r²SCAN+rVV10 run on triclinic CuF12Sb2 (P-1) finished: band gap pressure coefficient = -40.6 meV/GPa, theoretical volume deformation potential of the band gap a_V = 1.13 eV, theoretical logarithmic volume derivative of the minimum direct bandgap = 1.17 eV, logarithmic derivative of the magnetic moment with respect to volume = 0.06, bulk modulus B = 28.0 GPa
r2SCAN run on Mg3B2N4 (P42/nnm) finished: crystal density = 1.88 g/cm³, ΔE vs. competing phases = 131 meV atom⁻¹, cohesive energy (E_coh) = 5.07 eV per atom